r2SCAN predicts that the P(C)-O(i) complex in 4H-silicon carbide (remark: P_C–O_i(+1) is lower with its parts further apart; at or just beyond a band edge in HSE06) has a transition level above valence band (+3/+1) of -0.43 eV. r2SCAN predicts that RhSe (space group R3m) has a colour CIELAB (L*) of 76, a colour CIELAB (a*) of 0.00, a colour CIELAB (b*) of -4 and a colour CIELAB (C*) of 4. r2SCAN predicts that CuMgMo2N3 (space group Pm) has a density of 7.53 g/cm³, an energy above competing phases of 52 meV/atom, a cohesive energy of 5.17 eV/atom and a states at Fermi level of 0.16 per eV per atom. LDA predicts that BeHg3S4 (space group P-43m) has a formation energy of -0.47 eV per atom.